famatinite-type Cu₃AsSe₄, p-type transport
functional: r2SCAN + spin-orbit coupling
remark: The undoped crystal's own electrons and holes change the coefficient by 10 μV/K or more up to 10²¹ per cm³ at 300 K, up to 10²¹ at 600 K and up to 10²¹ at 900 K, and the second set's often at heavier doping and lower temperature too. Those values hang on the overlap, and on giving electrons and holes the same relaxation time. r2SCAN can close a real gap. HSE06 gives these bands no gap
absolute Seebeck coefficient S(T = 900 K) at doping level N = 1e+18 cm⁻³: 43 uV/K
absolute Seebeck coefficient S(T = 900 K) at doping level N = 1e+19 cm⁻³: 44 uV/K
absolute Seebeck coefficient S(T = 900 K) at doping level N = 1e+20 cm⁻³: 45 uV/K
absolute Seebeck coefficient S(T = 900 K) at doping level N = 1e+21 cm⁻³: 54 uV/K